YNiZn3 (space group P21/m) was studied in r2SCAN meta-GGA, where its yttrium 4d occupation number per atom equals 2.6, its occupied Y 4d band centre relative to E$_{F}$ equals -2.09 eV, its nickel 3d occupation number per atom equals 9.0, its occupied Ni 3d band centre relative to E$_{F}$ equals -1.79 eV, its zinc 3d occupation number per atom equals 10 and its occupied Zn 3d band centre relative to E$_{F}$ equals -7.32 eV. 2H-CuInO2 (space group P63/mmc) was studied in r2SCAN meta-GGA, where its oxygen 2p occupation number per atom equals 5.0 and its occupied O 2p band centre relative to the VBM equals -4.39 eV. In2NpSbO8 (space group Cmmm) was studied in r2SCAN meta-GGA, where its neptunium 5f occupation number per atom equals 3.7, its occupied Np 5f band centre relative to the VBM equals -1.56 eV, its antimony 5s occupation number per atom equals 0.7, its occupied Sb 5s band centre relative to the VBM equals -8.84 eV, its antimony 5p occupation number per atom equals 1.0 and its occupied Sb 5p band centre relative to the VBM equals -5.48 eV. KZnGaF6 (space group Imma) was studied in r2SCAN meta-GGA, where its potassium 3p occupation number per atom equals 6.0, its occupied K 3p band centre relative to the VBM equals -11.58 eV, its zinc 3d occupation number per atom equals 10, its occupied Zn 3d band centre relative to the VBM equals -2.95 eV, its gallium 4s occupation number per atom equals 0.4 and its occupied Ga 4s band centre relative to the VBM equals -6.69 eV. Within r²SCAN+rVV10, CsYbS$_{2}$ (space group #166) is found to have a cesium 5p occupation number per atom of 5.9, an occupied Cs 5p band centre relative to E$_{F}$ of -8.35 eV, an ytterbium 5d occupation number per atom of 1.9, an ytterbium 4f occupation number per atom of 13.2, an occupied Yb 4f band centre relative to E$_{F}$ of -1.75 eV and a sulfur 3p occupation number per atom of 4.9. La$_{2}$RuPdN (space group #123) was studied in r2SCAN meta-GGA, where its palladium 4d occupation number per atom equals 9.3, its occupied Pd 4d band centre relative to E$_{F}$ equals -2.84 eV, its nitrogen 2p occupation number per atom equals 3.9 and its occupied N 2p band centre relative to E$_{F}$ equals -4.73 eV. Within r2SCAN meta-GGA, V$_{4}$P$_{2}$N (space group #55) is found to have a vanadium 3d occupation number per atom of 3.9, an occupied V 3d band centre relative to E$_{F}$ of -2.51 eV, a phosphorus 3p occupation number per atom of 3.6, an occupied P 3p band centre relative to E$_{F}$ of -4.81 eV, a nitrogen 2p occupation number per atom of 4.1 and an occupied N 2p band centre relative to E$_{F}$ of -6.41 eV. Ca$_{3}$Si$_{2}$O$_{7}$ (space group #14) was studied in r2SCAN meta-GGA, where its silicon 3p occupation number per atom equals 0.9, its occupied Si 3p band centre relative to the VBM equals -3.58 eV, its oxygen 2p occupation number per atom equals 5.3 and its occupied O 2p band centre relative to the VBM equals -2.03 eV. Y$_{3}$Rh$_{3}$Ga (space group #63) was studied in r2SCAN meta-GGA, where its yttrium 4d occupation number per atom equals 1.9, its occupied Y 4d band centre relative to E$_{F}$ equals -2.32 eV, its rhodium 4d occupation number per atom equals 8.4, its occupied Rh 4d band centre relative to E$_{F}$ equals -2.52 eV, its gallium 4s occupation number per atom equals 1.2 and its occupied Ga 4s band centre relative to E$_{F}$ equals -7.08 eV. Ba$_{2}$N (space group #164) was studied in r²SCAN+rVV10, where its barium 5p occupation number per atom equals 5.9, its occupied Ba 5p band centre relative to E$_{F}$ equals -13.91 eV, its nitrogen 2p occupation number per atom equals 4.7 and its occupied N 2p band centre relative to E$_{F}$ equals -2.08 eV. MnP$_{2}$O$_{7}$ (space group #14) was studied in r²SCAN+U, where its manganese 3d occupation number per atom equals 4.7, its occupied Mn 3d band centre relative to the VBM equals -4.04 eV, its phosphorus 3p occupation number per atom equals 1.1, its occupied P 3p band centre relative to the VBM equals -5.27 eV, its oxygen 2p occupation number per atom equals 5.0 and its occupied O 2p band centre relative to the VBM equals -2.88 eV. Within r2SCAN meta-GGA, Co5Ga6 (space group Immm) is found to have a cobalt 3d occupation number per atom of 8.0, an occupied Co 3d band centre relative to E$_{F}$ of -1.84 eV, a gallium 4s occupation number per atom of 1.0, an occupied Ga 4s band centre relative to E$_{F}$ of -7.56 eV, a gallium 4p occupation number per atom of 2.3 and an occupied Ga 4p band centre relative to E$_{F}$ of -4.47 eV. Within r2SCAN meta-GGA, MgPdAgGe (space group #216) is found to have a palladium 4d occupation number per atom of 9.5, an occupied Pd 4d band centre relative to E$_{F}$ of -3.21 eV, a silver 4d occupation number per atom of 9.8, an occupied Ag 4d band centre relative to E$_{F}$ of -5.69 eV, a germanium 4s occupation number per atom of 1.7 and an occupied Ge 4s band centre relative to E$_{F}$ of -8.69 eV. Within r²SCAN+rVV10, C$_{14}$H$_{16}$FN$_{5}$O$_{3}$ (space group #2) is found to have a nitrogen 2p occupation number per atom of 3.6, an occupied N 2p band centre relative to the VBM of -5.51 eV, a fluorine 2p occupation number per atom of 5.2 and an occupied F 2p band centre relative to the VBM of -6.57 eV. CaLaIn$_{2}$ (space group #225) was studied in r2SCAN meta-GGA, where its indium 5p occupation number per atom equals 2.3 and its occupied In 5p band centre relative to E$_{F}$ equals -1.59 eV. K$_{2}$Be$_{3}$SiAs$_{4}$ (space group #21) was studied in r2SCAN meta-GGA, where its potassium 3p occupation number per atom equals 6.0, its occupied K 3p band centre relative to the VBM equals -14.84 eV, its silicon 3p occupation number per atom equals 2.3, its arsenic 4s occupation number per atom equals 1.5, its occupied As 4s band centre relative to the VBM equals -10.34 eV and its arsenic 4p occupation number per atom equals 3.8. C$_{14}$H$_{16}$N$_{4}$O$_{4}$Sn (space group #2) was studied in r²SCAN+rVV10, where its nitrogen 2p occupation number per atom equals 2.6, its occupied N 2p band centre relative to the VBM equals -5.78 eV, its hydrogen 1s occupation number per atom equals 0.7, its occupied H 1s band centre relative to the VBM equals -5.34 eV, its tin 5s occupation number per atom equals 1.0 and its occupied Sn 5s band centre relative to the VBM equals -6.56 eV. ScNi$_{4}$Ge$_{2}$ (space group #136) was studied in r2SCAN meta-GGA, where its germanium 4p occupation number per atom equals 3.3 and its occupied Ge 4p band centre relative to E$_{F}$ equals -4.04 eV. La2NiSn (space group Pnma) was studied in r2SCAN meta-GGA, where its tin 5s occupation number per atom equals 1.4, its occupied Sn 5s band centre relative to E$_{F}$ equals -7.07 eV, its tin 5p occupation number per atom equals 3.1 and its occupied Sn 5p band centre relative to E$_{F}$ equals -1.63 eV. Within r2SCAN meta-GGA, Co$_{2}$GaGe (space group #123) is found to have a cobalt 3d occupation number per atom of 8.0, an occupied Co 3d band centre relative to E$_{F}$ of -1.97 eV, a gallium 4s occupation number per atom of 1.1, an occupied Ga 4s band centre relative to E$_{F}$ of -7.84 eV, a gallium 4p occupation number per atom of 2.4 and an occupied Ga 4p band centre relative to E$_{F}$ of -4.74 eV. Within r²SCAN+U, MgV$_{4}$O$_{8}$ (space group #8) is found to have a vanadium 3d occupation number per atom of 3.0, an occupied V 3d band centre relative to the VBM of -3.39 eV, an oxygen 2p occupation number per atom of 5.0 and an occupied O 2p band centre relative to the VBM of -4.68 eV. Within r²SCAN+rVV10, C15H17Cl2NO2 (space group P-1) is found to have a carbon 2p occupation number per atom of 2.7, an occupied C 2p band centre relative to the VBM of -5.37 eV, a hydrogen 1s occupation number per atom of 0.7, an occupied H 1s band centre relative to the VBM of -5.57 eV, an oxygen 2p occupation number per atom of 4.4 and an occupied O 2p band centre relative to the VBM of -4.56 eV. Within r²SCAN+rVV10, C13H10F2N2O3 (space group P-1) is found to have a nitrogen 2p occupation number per atom of 3.9, an occupied N 2p band centre relative to the VBM of -4.34 eV, a fluorine 2p occupation number per atom of 5.3 and an occupied F 2p band centre relative to the VBM of -5.35 eV. Within r2SCAN meta-GGA, Y$_{7}$Co$_{6}$Sn$_{23}$ (space group #164) is found to have an yttrium 4d occupation number per atom of 2.3, an occupied Y 4d band centre relative to E$_{F}$ of -2.65 eV, a cobalt 3d occupation number per atom of 8.1, an occupied Co 3d band centre relative to E$_{F}$ of -1.71 eV, a tin 5s occupation number per atom of 1.5 and an occupied Sn 5s band centre relative to E$_{F}$ of -7.39 eV. MgHfPt$_{4}$Si$_{2}$ (space group #38) was studied in r2SCAN meta-GGA, where its hafnium 5d occupation number per atom equals 3.0, its occupied Hf 5d band centre relative to E$_{F}$ equals -3.48 eV, its platinum 5d occupation number per atom equals 9.0, its occupied Pt 5d band centre relative to E$_{F}$ equals -4.27 eV, its silicon 3p occupation number per atom equals 3.0 and its occupied Si 3p band centre relative to E$_{F}$ equals -5.08 eV. Within r2SCAN meta-GGA, Sr$_{2}$Ag$_{4}$In$_{5}$ (space group #69) is found to have a silver 4d occupation number per atom of 9.8, an occupied Ag 4d band centre relative to E$_{F}$ of -5.18 eV, an indium 5s occupation number per atom of 1.3, an occupied In 5s band centre relative to E$_{F}$ of -5.72 eV, an indium 5p occupation number per atom of 2.5 and an occupied In 5p band centre relative to E$_{F}$ of -2.72 eV. PbHgO (space group #129) was studied in r²SCAN+rVV10, where its lead 6s occupation number per atom equals 1.7, its occupied Pb 6s band centre relative to E$_{F}$ equals -6.74 eV, its lead 6p occupation number per atom equals 1.4, its occupied Pb 6p band centre relative to E$_{F}$ equals -3.46 eV, its mercury 5d occupation number per atom equals 10 and its occupied Hg 5d band centre relative to E$_{F}$ equals -6.74 eV. La$_{2}$YO$_{3}$ (space group #164) was studied in r2SCAN meta-GGA, where its oxygen 2p occupation number per atom equals 4.8 and its occupied O 2p band centre relative to E$_{F}$ equals -5.63 eV. Ti2MoGa3 (space group Cmmm) was studied in r2SCAN meta-GGA, where its gallium 4p occupation number per atom equals 2.3 and its occupied Ga 4p band centre relative to E$_{F}$ equals -3.48 eV. Within r2SCAN meta-GGA, CsYZnO3 (space group Cmcm) is found to have a cesium 5p occupation number per atom of 5.9, an occupied Cs 5p band centre relative to the VBM of -7.37 eV, an yttrium 4d occupation number per atom of 1.3, an occupied Y 4d band centre relative to the VBM of -2.33 eV, a zinc 3d occupation number per atom of 9.9 and an occupied Zn 3d band centre relative to the VBM of -4.98 eV. Within r²SCAN+rVV10, CsRb2BiCl6 (space group P21/c) is found to have a cesium 5p occupation number per atom of 6.0, an occupied Cs 5p band centre relative to the VBM of -6.51 eV, a rubidium 4p occupation number per atom of 6.0, an occupied Rb 4p band centre relative to the VBM of -8.96 eV, a bismuth 6s occupation number per atom of 2.0 and an occupied Bi 6s band centre relative to the VBM of -8.60 eV. Mg$_{2}$Ni$_{3}$Zn (space group #166) was studied in r2SCAN meta-GGA, where its nickel 3d occupation number per atom equals 9.0, its occupied Ni 3d band centre relative to E$_{F}$ equals -1.63 eV, its zinc 3d occupation number per atom equals 10 and its occupied Zn 3d band centre relative to E$_{F}$ equals -7.40 eV.